Calculated properties

According to r²SCAN, the hafnium molybdenum boride Hf2MoB2 [P4/mbm] has a mean Bader charge (Hf) of 1.56 e, a mean Bader charge (Mo) of -0.32 e and a mean Bader charge (B) of -1.40 e.

According to r²SCAN, the strontium nickel palladium arsenide SrNiPdAs2 [I4/mmm] has a mean Bader charge (Sr) of 1.41 e, a mean Bader charge (Ni) of -0.09 e, a mean Bader charge (Pd) of -0.29 e and a mean Bader charge (As) of -0.52 e.

At the r²SCAN level, the cobalt tantalum sulfide Co2Ta9S6 [P-62m] shows a mean Bader charge (Co) of -1.44 e, a mean Bader charge (Ta) of 1.10 e and a mean Bader charge (S) of -1.17 e.

According to r²SCAN, CaRhTeO6 [P312] has a mean Bader charge (Ca) of 1.68 e, a mean Bader charge (Rh) of 1.66 e, a mean Bader charge (Te) of 3.36 e and a mean Bader charge (O) of -1.12 e.

At the r²SCAN level, intermetallic MgPdSn2 [P2_1/m] shows a mean Bader charge (Mg) of 1.53 e, a mean Bader charge (Pd) of -1.32 e and a mean Bader charge (Sn) of -0.11 e.

At the r2SCAN+rVV10 level, C18H14F4N2O2 [P-1] shows a mean Bader charge (C) of 0.32 e, a mean Bader charge (H) of 0.15 e, a mean Bader charge (O) of -1.22 e, a mean Bader charge (N) of -1.33 e and a mean Bader charge (F) of -0.68 e.

At the r2SCAN+rVV10 level, C3H9Cl2CuNO2 [P2_1/c] shows a mean Bader charge (N) of -1.31 e, a mean Bader charge (H) of 0.20 e, a mean Bader charge (Cu) of 1.13 e, a mean Bader charge (C) of 0.70 e, a mean Bader charge (O) of -1.20 e and a mean Bader charge (Cl) of -0.64 e.

At the r²SCAN level, the thallium silver uranium sulfide Tl2Ag2US4 [C2/m] shows a mean Bader charge (Tl) of 0.62 e, a mean Bader charge (Ag) of 0.36 e, a mean Bader charge (U) of 2.09 e and a mean Bader charge (S) of -1.01 e.

According to r2SCAN+rVV10, C6H14O2S2 [P-1] has a mean Bader charge (C) of -0.12 e, a mean Bader charge (H) of 0.06 e, a mean Bader charge (O) of -1.35 e and a mean Bader charge (S) of 1.25 e.

According to r²SCAN, the rubidium strontium zinc fluoride Rb2SrZn3F12 [R-3m] has a mean Bader charge (Rb) of 0.93 e, a mean Bader charge (Sr) of 1.75 e, a mean Bader charge (Zn) of 1.68 e and a mean Bader charge (F) of -0.72 e.

At the r²SCAN level, the francium silver fluoride Fr2AgF8 [I4/mmm] shows a mean Bader charge (Fr) of 0.96 e, a mean Bader charge (Ag) of 1.77 e and a mean Bader charge (F) of -0.46 e.

According to r2SCAN+rVV10, the gallium sulfide GaS [C2/m] has a mean Bader charge (Ga) of 0.89 e and a mean Bader charge (S) of -0.89 e.